Calculations on FeCu2Ba2F12 (P-1) with r2SCAN yield a cell volume of 225.8 Å³, a number of atoms in the cell of 17 and a volume per atom of 13.28 Å³. With LDA, we obtain for SrCaTi2O6 (Fm-3m) a cell volume of 452.0 Å³ and a number of formula units Z of 4. With r2SCAN, we obtain for Ni2LiH3 (C2/c) a cell volume (24 atoms) of 153.1 Å³. Calculations on Sb2OTe2 (C2/m) with SevenNet-0+D3(BJ) (machine-learned potential) yield a cell volume (Z = 4) of 523.9 Å³. With r2SCAN, we obtain for Ge3MoO9 (P1) a cell volume (13 atoms) of 153.8 Å³. Calculations on Pb2Tl2Se3 (C2/m) with PET-MAD-S 1.6 (machine-learned potential) yield a cell volume of 451.5 Å³ and a number of formula units Z of 2. Calculations on CdHg4Se4Te (Cm) with PBEsol yield a cell volume of 594.9 Å³, a number of formula units Z of 2 and a volume per atom of 29.75 Å³. With PBE, we obtain for TaLaO4 (C2/m) a cell volume (Z = 4) of 405.6 Å³ and a volume per atom of 16.90 Å³. Calculations on NiPdCaP2 (I-4m2) with PBEsol yield a cell volume of 151.0 Å³ and a number of formula units Z of 2. Calculations on corundum-type Ti2O3 with MS2 yield a cell volume (hexagonal axes) of 309.3 Å³, a number of formula units Z of 6 and a volume per atom of 10.31 Å³. Calculations on MnSiO3 (C2/c) with r2SCAN+U yield a cell volume (Z = 8) of 464.4 Å³ and a volume per atom of 11.61 Å³. Calculations on FeLiP (P4/nmm) with PBEsol yield a cell volume (Z = 2) of 77.40 Å³ and a volume per atom of 12.90 Å³. Calculations on AgNa2LiI4 (I-42m) with PBEsol yield a cell volume (Z = 2) of 603.8 Å³. With rev-vdW-DF2, we obtain for CeOI2 (R3m) a cell volume (hexagonal axes, Z = 3) of 326.2 Å³. With MEAM (force field), we obtain for Fe3Mn (R-3m) a cell volume (hexagonal axes) of 142.4 Å³ and a number of formula units Z of 3. With PBE+D3(BJ), we obtain for β-Sn a cell volume (4 atoms) of 108.5 Å³. With PET-OMAD-S (machine-learned potential), we obtain for InLuN2 (I41/amd) a cell volume (16 atoms) of 203.7 Å³. Calculations on ErMn2Ge2 (I4/mmm) with r2SCAN yield a cell volume (10 atoms) of 177.4 Å³ and a volume per atom of 17.74 Å³. With OFR2, we obtain for Bi2Na2O2SSe (P4mm) a cell volume of 150.2 Å³, a number of atoms in the cell of 8 and a volume per atom of 18.78 Å³. Calculations on Al2B4AsP3Sb2 (Cm) with PBEsol yield a cell volume of 406.7 Å³ and a number of atoms in the cell of 24. Calculations on RuPd2ZrSi4 (Pm) with PBEsol yield a cell volume of 120.4 Å³ and a number of formula units Z of 1. With r2SCAN+D3(BJ), we obtain for SnHgSe2 (R3m) a cell volume (hexagonal axes) of 361.8 Å³ and a number of atoms in the cell of 12. With HSE06, we obtain for Ga4Be3Si3B2N12 (Pc) a cell volume (48 atoms) of 419.5 Å³. Calculations on Gd3O4I (R-3m) with BEEF-vdW yield a cell volume (hexagonal axes) of 452.6 Å³ and a number of formula units Z of 3.